DFT results

Au3Cu12Pd in P4/mmm by r2SCAN -> interband ε2 (3 eV) 7.9, interband ε2 (5 eV) 5.3
AsGa2Sr5 in I4/mcm by r2SCAN -> energy of formation -0.6 eV per atom
Pt3SiY4 in Pmm2 by Eliashberg theory (on r2SCAN's linear response, with PBEsol's spin-orbit correction) -> product of λ and the phonons' mean square energy in r2SCAN, with any correction for spin-orbit coupling 96 meV², logarithmic mean energy of the phonons that couple in r2SCAN, with any correction for spin-orbit coupling 11.7 meV
Sr4GeP4 in P42/nmc by r2SCAN+rVV10 -> mean Bader charge (Sr) 1.44 e, mean Bader charge (Ge) 0.50 e, mean Bader charge (P) -1.56 e
4H-CSi, defect pair of P at the C position and Cl at the C position by HSE06 -> binding energy (positive if they attract) (Cl_C(+2) + P_C(+1) → Cl_C–P_C(+3)) -0.80 eV, binding energy (positive if they attract) (Cl_C(+1) + P_C(+1) → Cl_C–P_C(+2)) -0.31 eV, binding energy (positive if they attract) (Cl_C(0) + P_C(+1) → Cl_C–P_C(+1)) -0.17 eV, binding energy (positive if they attract) (Cl_C(-1) + P_C(+1) → Cl_C–P_C(0)) 0.14 eV, binding energy (positive if they attract) (Cl_C(-1) + P_C(+1) + e⁻ → Cl_C–P_C(-1)) 0.19 eV
FeLa2Te4 in Immm by r2SCAN+rVV10 -> largest atomic moment 2.88 μB, size of the spin polarisation at Fermi level 26 %
PdPt2Ti2 in P4/mbm by r2SCAN -> field gradient Vzz (Ti) 3.37 ×10²¹ V/m², field gradient's asymmetry (Ti) 0.82, quadrupole coupling size (Ti) 20.1 MHz, highest NQR line (Ti) 4.00 MHz, field gradient's asymmetry (Pd) 0.00
AuInTe2 in C2/c by DD-RSH-CAM with spin-orbit coupling -> calculated excess of the least direct gap over the band gap by DD-RSH-CAM 0.00 eV
Ag2MgSSe3Si in Cm, vacancy on the S sublattice, growth conditions most conducive to defect formation by r2SCAN with HSE06 band edges -> formation energy with Fermi level in mid gap 1.59 eV
In2Pd5Sn in I4/mmm by r2SCAN -> states at the Fermi level 0.38 per eV per atom
AgIn3P2Se2 in P-4m2, vacancy on the P sublattice by HSE06 (remark: further charges may be stable) -> transition level above valence band (+1/-1) 0.71 eV, transition level below conduction band (+1/-1) 0.23 eV
white P in P-1 by r2SCAN+D3(BJ) -> longest distance from P to its first shell of neighbours 2.195 Å
CaMn2Si4O12 in P1 by r2SCAN+U -> hole mass (at 10° from [10−1]) 4.9 m_e, hole mass (at 8° from [1−11]) 9.9 m_e, hole mass (at 25° from [111]) 18 m_e
AlTc4Ti in Cmmm by r2SCAN -> absorption of a small sphere in water (400 to 700 nm) 5.4 μm²/μm³, absorption of a small sphere in water (700 to 1350 nm) 2.7 μm²/μm³
IrMoZr2 in Fm-3m by r2SCAN -> shear modulus 80.5 GPa, Young's modulus 211 GPa, Poisson ratio 0.31, density 10.9 g/cm³, hydrostatic bulk modulus 187 GPa, universal anisotropy index 0.40
ErNi2P2 in I4/mmm by r2SCAN+rVV10 -> density 8.51 g/cm³, energy above competing phases -12 meV/atom, states at Fermi level 0.28 per eV per atom
Pd2Cu2Ag2Au in C2/m by r2SCAN -> interband ε2 (0.5 eV) 67, interband ε2 (0.75 eV) 34, interband ε2 (1 eV) 20, interband ε2 (1.25 eV) 18, interband ε2 (1.5 eV) 18, interband ε2 (2 eV) 14
InLaO4Sr in Pca21, (100) slab, slab: large by the study of adsorption in HSE06 (starting from r2SCAN's structures) (remark: at this coverage) -> adsorption energy of H by HSE06 0.68 eV
PrHf4N6 in Cmcm by r2SCAN -> volume 13 Å³ per atom
Al2Mg2Pt3 in R-3m by r2SCAN -> interband ε2 (0.5 eV) 44, interband ε2 (0.75 eV) 18, interband ε2 (1 eV) 20, interband ε2 (1.25 eV) 15, interband ε2 (1.5 eV) 16, interband ε2 (2 eV) 24
GaY2Zn3 in Pmm2 by r2SCAN -> wavelength (dip in reflectance) 400 nm, reflectance (dip in reflectance) 33 %
Co6Ge2Si in Amm2, Li as a dilute alloying solute by r2SCAN -> heat of solution of Li -0.47 eV, heat of solution of Li at saturation 0.01 eV, change of volume by one atom of Li 0.5 Å³
CoGe2Rh4 in R-3m by r2SCAN+SOC -> orbital moments (spins along c, Co) 0.099 μB, orbital moments (spins along a, Co) 0.101 μB
Ag4Au8Ca in I4/mmm by r2SCAN -> resistivity times mean free path along worst axis 16.6 ×10⁻¹⁶ Ω m²